Computed values

We ran r²SCAN on Ti4SiN3 (P63/mmc, #194) and found that its mean Bader charge (Ti) is 1.66 e, its mean Bader charge (Si) is -1.13 e and its mean Bader charge (N) is -1.84 e.

When C22H16CoN14S2 (P-1, #2) is calculated with r2SCAN+rVV10, the mean Bader charge (Co) is 1.42 e, the mean Bader charge (C) is 0.49 e, the mean Bader charge (N) is -1.04 e, the mean Bader charge (H) is 0.13 e and the mean Bader charge (S) is 0.11 e.

We ran r²SCAN on Ca2Au2Sn (Immm, #71) and found that its mean Bader charge (Ca) is 1.42 e, its mean Bader charge (Au) is -1.17 e and its mean Bader charge (Sn) is -0.51 e.

We ran r2SCAN+rVV10 on Tl5Cd2Cl12 (C2/m, #12) and found that its mean Bader charge (Tl) is 0.94 e, its mean Bader charge (Cd) is 1.22 e and its mean Bader charge (Cl) is -0.60 e.

We ran r2SCAN+rVV10 on Tl4PoBr2 (I-42d, #122) and found that its mean Bader charge (Tl) is 0.51 e, its mean Bader charge (Po) is -0.68 e and its mean Bader charge (Br) is -0.68 e.

When La5Ge2Te2 (Cmce, #64) is calculated with r2SCAN+rVV10, the mean Bader charge (La) is 1.31 e, the mean Bader charge (Ge) is -1.81 e and the mean Bader charge (Te) is -1.45 e.

When Y5Tc2O12 (C2/m, #12) is calculated with r²SCAN, the mean Bader charge (Y) is 2.25 e, the mean Bader charge (Tc) is 2.13 e and the mean Bader charge (O) is -1.29 e.

When Sc2Mg2InGa (P-6m2, #187) is calculated with r²SCAN, the mean Bader charge (Sc) is 1.30 e, the mean Bader charge (Mg) is 1.44 e, the mean Bader charge (In) is -2.81 e and the mean Bader charge (Ga) is -2.66 e.

When KInH (R-3m, #166) is calculated with r2SCAN+rVV10, the mean Bader charge (K) is 0.77 e, the mean Bader charge (In) is -0.18 e and the mean Bader charge (H) is -0.60 e.

When V2TeSe3 (P-6m2, #187) is calculated with r2SCAN+rVV10, the mean Bader charge (V) is 1.30 e, the mean Bader charge (Te) is -0.50 e and the mean Bader charge (Se) is -0.70 e.

When Tc2N (P63/mmc, #194) is calculated with r²SCAN, the mean Bader charge (Tc) is 0.62 e and the mean Bader charge (N) is -1.24 e.

We ran r²SCAN on Y4Si7 (C2/m, #12) and found that its mean Bader charge (Y) is 1.59 e and its mean Bader charge (Si) is -0.91 e.